Calculated properties

crystal, symmetry, case, method, mode-averaged phonon linewidth normalized by frequency at room temperature with the HSE06 hybrid functional [%]
Mg7CrS8, I4/mmm, temperature: 300, Boltzmann equation in the hybrid HSE06, 1.9